Calculated properties

compound  space group  case  method  remark  result
inverse perovskite Ti3InC  -  double counting: fixed, bands: r2scan, kelvin: 600  r2SCAN+DMFT at 600 K with a fixed double counting, paramagnetic  -  paramagnet's gap by DMFT 0.0 eV; mass enhancement by DMFT 1.25; paramagnet's largest lasting local moment along one axis by DMFT 0.16 μB; largest instantaneous local moment along one axis by DMFT 1.58 μB
TiNi2Pd  P4/mmm  -  DFT (r2SCAN)  -  states at the Fermi level per eV per atom of its element (Ti 3d) 0.49; states at the Fermi level per eV per atom of its element (Ni 3d) 0.099; states at the Fermi level per eV per atom of its element (Pd 4d) 0.042
ordered Sr0.5Ca0.5O2  C2  -  DFT (LDA)  -  lowest optical phonon at the zone centre (negative if imaginary) 138.7 cm⁻¹
tetragonal TaO2 (100) on top of cubic Ar (111)  -  -  r2SCAN+rVV10  -  shortest distance across 3.09 Å; interface dipole 0.298 eV
NbTiWCo  P4mm  -  PET-OMat-S (machine-learned potential)  -  formation energy -0.09 eV/atom
Y4IrSe2S  Imma  -  DFT (r2SCAN)  -  field gradient Vzz (S) 1.38 ×10²¹ V/m²; field gradient's asymmetry (S) 0.83; quadrupole coupling size (S) 2.31 MHz; highest NQR line (S) 1.28 MHz
La4Os6O19  I23  -  DFT (r2SCAN)  -  bulk over shear modulus 2.18; longitudinal sound speed 5.08 km/s; transverse sound speed 2.71 km/s; mean sound speed 3.03 km/s; Debye temperature 386 K; minimum lattice thermal conductivity 1.1 W/(m K)
orthorhombic CaCl2  Pnnm  -  r2SCAN+rVV10  without LO-TO splitting  highest zone-center phonon frequency 255 cm-1
Ca6Si2ON  Fm-3m  -  DFT (r2SCAN)  -  interband ε2 (0.5 eV) 5.4; interband ε2 (0.75 eV) 3.0; interband ε2 (1 eV) 2.3; interband ε2 (1.25 eV) 1.7; interband ε2 (1.5 eV) 1.0; interband ε2 (2 eV) 2.0
MgLiAgTiSe4  I-4  -  SOGGA  -  hole mass (harmonic mean over directions) 1.100 m_e; shear modulus (Hill average) 8.66 GPa; Young's modulus (Hill average) 24.33 GPa; elastic constant C11 53.94 GPa; elastic constant C12 38.08 GPa; elastic constant C13 38.47 GPa
Al2Si2O5(OH)4  P1  -  r2SCAN and r2SCAN+rVV10  -  highest polar longitudinal frequency 3838 cm-1
LiFe(SO4)(OH)  P21/c  -  r2SCAN+U  -  elastic constant (C11) 75.6 GPa; elastic constant (C12) 34.9 GPa; elastic constant (C13) 40.3 GPa; elastic constant (C22) 118 GPa; elastic constant (C23) 52.5 GPa; elastic constant (C33) 108 GPa